Calculated properties

Q: What does r2SCAN+rVV10 give for the rubidium potassium neptunium sulfide RbK₂Np₃S₈ (Cm)?
A: The cell volume per atom is 31 Å³ per atom.

Q: What does r2SCAN+U give for the magnesium titanium oxide MgTi₁₁O₂₀ (Cm)?
A: The cell volume per atom is 12 Å³ per atom.